DFT results

When LiAu2Si in No. 225 is calculated with HSE06, the lowest optical phonon at the zone centre (negative if imaginary) is 73.70 cm⁻¹. We ran HSE06 on WMo in P42/mmc and found that its density of states within about 0.2 eV of the Fermi level is 0.374 states/eV per atom. We ran r²SCAN on LaCu2Ag in No. 166 and found that its volume is 20.2 Å³/atom. We ran r2SCAN with HSE06 band edges on Sc on Mg's site in Mg2Pt3O8 in C2/m and found that its zero phonon line (hole capture at charge 0) is 2.01 eV.